MgCd2ZnS4 (P3m1, no. 156) by DFT (PBEsol) (remark: doubtful) → lattice thermal conductivity along the c axis at 300 K 5.932 W/(m K)